DFT results

- CDO-type zeolite SiO2 in Cmcm: r2SCAN meta-GGA effective mass of electrons along the crystallographic c axis 0.58 m_0, a-axis electron effective mass 0.61 m_0, electron effective mass along b 0.72 m_0; vs expt.: SiO2 (amorphous): electron mass 0.5 m_e (film, tunnelling effective mass, thermally grown thin oxide, Fowler-Nordheim tunnelling)
- Ru3Al2Si3 in P-1: r2SCAN meta-GGA effective electron mass at 6° to the [1−10] direction 0.27 m_0, m_e* at 9° from the ab-plane normal 1.5 m_0, effective electron mass at 20° to the [110] direction 3.8 m_0
- monoclinic C16H10O6 in P21/c, #14: r2SCAN+rVV10 electron effective mass along b 2.3 m_0, electron effective mass at 14° from the c axis 7.4 m_0, effective electron mass at 14° to the a* axis 17 m_0
- (HNO3)(XeF2) in Pnma: r2SCAN+rVV10 effective mass of electrons along the crystallographic c axis 2.7 m_0, electron effective mass along b 3.2 m_0